orthorhombic Sr-Cu-Ga-Al compound SrCu2GaAl (Imm2) by DFT (r2SCAN) => absorptive part of the interband relative permittivity at 3 eV 7.7, absorptive part of the interband relative permittivity at 5 eV 5.2